DFT results

- Ca$_4$Ta$_2$O$_9$ (space group P2$_1$/c), Ca self-interstitial (Ca$_\text{i}$): r2SCAN with HSE06 band edges (remark: further charges may be stable) number of unpaired electrons per defect of charge +2 0.00, number of unpaired electrons per defect of charge +1 1
- BaAl(BO$_3$)F$_2$ (space group P$\bar{6}$2c), N dopant on an O site (N$_\text{O}$): r2SCAN with HSE06 band edges number of unpaired electrons per defect of charge +3 0.00, number of unpaired electrons per defect of charge +2 1, number of unpaired electrons per defect of charge +1 0.00, number of unpaired electrons per defect of charge 0 1, number of unpaired electrons per defect of charge -1 0.00